ReMn2B (rhenium manganese boride) (Cmcm, #63) | DFT-r2SCAN | unit cell volume (16 atoms): 175.4 Å³
antiperovskite La3AlC | SevenNet-0 (machine-learned potential) | unit cell volume: 141.1 Å³ | number of formula units Z: 1 | volume per atom: 28.22 Å³
NbSe3 (niobium triselenide) (P21/m, #11) | r2SCAN+rVV10 | unit cell volume: 170.9 Å³ | number of atoms in the cell: 8
Rh-Cu compound RhCu7 (Fm-3m, #225) | DFT-PBEsol | unit cell volume (Z = 4): 375.2 Å³
NaAg3HfSe4 (sodium silver hafnium selenide) (P-43m, #215) | SCAN | unit cell volume (9 atoms): 245.6 Å³
CsNd8Co8Si8 (cesium neodymium cobalt silicide) (Cmmm, #65) | r2SCAN+rVV10 | unit cell volume (Z = 2): 1198 Å³
Ta5B6 (tantalum boride) (Cmmm, #65) | DFT-r2SCAN | unit cell volume (22 atoms): 234.1 Å³
Mo-Mn-Pt compound MoMn3Pt12 (P4/mmm, #123) | DFT-r2SCAN | unit cell volume: 240.8 Å³ | number of formula units Z: 1 | volume per atom: 15.05 Å³
3C-silicon carbide (F-43m, #216) | r2SCAN-L | unit cell volume: 82.64 Å³ | number of atoms in the cell: 8 | volume per atom: 10.33 Å³
Si3Ge3N8 (Pm, #6) | DFT-r2SCAN | unit cell volume: 158.6 Å³ | number of formula units Z: 1
GaSiO3 (P-31m, #162) | DFT-PBEsol | unit cell volume: 115.0 Å³ | number of formula units Z: 2
VTaCSe2 (P3m1, #156) | r2SCAN+rVV10 | unit cell volume (5 atoms): 80.68 Å³ | volume per atom: 16.14 Å³